First-principles data

## trigonal Zr3VS2Se6 (P3m1)
r2SCAN+rVV10 results
remark: doubtful: it includes the strain energy of another functional's geometry
enthalpy of formation: -1.41 eV atom⁻¹

## trigonal InSiSe3 (P-31m), V(Si) defect
r2SCAN+rVV10 with HSE06 band edges results
remark: further charges may be stable
zero-phonon energy for hole capture at a centre of charge 0: 0.87 eV
E_rel (h⁺ capture at q = 0): 0.38 eV
mean phonon energy E_ph for capture of a hole by the 0 charge state: 21 meV
lower bound on the Huang–Rhys factor S for hole capture in charge state 0: 18.5
classical barrier for nonradiative hole capture in charge state 0: 0.15 eV
free-to-bound emission peak (radiative hole capture, initial q = 0): 0.48 eV

## monoclinic BiIn2GaS6 (P21/m)
r2SCAN+rVV10 shifted to the HSE06 gap results
E_onset (direct absorption, α = 1/μm): 2.98 eV
calculated absorption edge offset above E_g: 0.26 eV
E_onset (direct absorption, α = 10/μm): 3.24 eV
coefficient of direct absorption for 589 nm light: 0.00 per μm
η_max of an ideal 0.5 μm thick solar cell (direct transitions only): 5.1 %

## Heusler Fe2CrSi
r2SCAN and PBEsol+U results
ε_s: 57.4

## orthorhombic Ag2HgGeSe3S (Pmn21)
G0W0 with spin-orbit coupling results
calculated VBM–CBM gap: 0.63 eV

## orthorhombic Ag4Zn2Al (Cmmm)
r2SCAN results
resistivity–mean free path product along the worst axis: 13.4 ×10⁻¹⁶ Ω m²

## monoclinic Sr3BiAlO6 (P21/c)
r2SCAN results
ΔE_hull: 0.0 meV per atom
atomization energy per atom: 5.34 eV atom⁻¹
crystal density: 6.06 g/cm³
DFT+SOC formation energy: -2.730 eV atom⁻¹

## Cu3AuF8 (P-1)
r2SCAN results
single-crystal elastic constant C44: 15.6 GPa
single-crystal elastic constant C55: 14.4 GPa
single-crystal elastic constant C66: 27.3 GPa
single-crystal elastic constant C14: 6.9 GPa
single-crystal elastic constant C15: -1.8 GPa
single-crystal elastic constant C16: -4.2 GPa

## CsBaPdO3 (C2/m)
r2SCAN results
enthalpy of formation: -1.59 eV atom⁻¹

## orthorhombic Na2NiCrF7 (Imma), (010) slab, half a plane of NaNiF termination above 2 F
r2SCAN+U results
surface energy γ: 0.85 J m-2

## tetragonal BaNiSi (P4/nmm)
MACE-MPA-0 (machine-learned potential) results
volume per atom: 28.1 Å^3/atom

## tetragonal Cu3Zn (I4/mmm)
r2SCAN results
width of the energy range where the principal components of Re ε differ in sign: 0.00 eV
mean imaginary part of the interband dielectric function from 800 to 2500 nm: 2.5